{"formula": "TaIr", "sg": "Pm-3m", "xc": "LDA", "cell volume V [Å³]": 31.49, "number of atoms in the cell": 2, "volume per atom [Å³]": 15.74}